Calculated properties

CaPdZn2Ge (Imm2); r²SCAN; unit cell volume (10 atoms) 185.6 Å³
V3Mn (Cmmm); PET-OMAD-S (machine-learned potential); conventional cell volume (Z = 2) 97.22 Å³; volume per atom 12.15 Å³
Sr2HfSnO6 (P4/m); SevenNet-0 (machine-learned potential); unit cell volume 138.9 Å³; number of formula units Z 1
BaSrBiF2 (I4mm); SevenNet-0 (machine-learned potential); volume of the unit cell (Z = 2) 266.8 Å³